Simulation summary

orthorhombic CsPdPb2 in Cmcm; DFT-HSE06; calculated band gap: 0.00 eV
monoclinic ScHfNiSi2 in C2/m; DFT-r2SCAN; elastic constant (C46): 15.4 GPa
orthorhombic TlVO2(TeO3) in Pna2_1; DFT-r2SCAN; electron mass (along c): 7.1 m_e; electron mass (along b): 7.6 m_e; electron mass (along a): 17 m_e
HoScO3 in Pnma, holes; r2SCAN+SOC; highest power factor over relaxation time (with a coefficient of at least 100 microvolt per K, 300 K): 7.8 ×10¹⁰ W/(m K² s)